Simulation summary

When Co3InAlO6 (Cm) is calculated with r²SCAN, the total magnetic moment per formula unit is 0.00 μB. We ran r²SCAN on CoSc7Br12 (R-3) and found that its total magnetic moment per formula unit is 0.00 μB.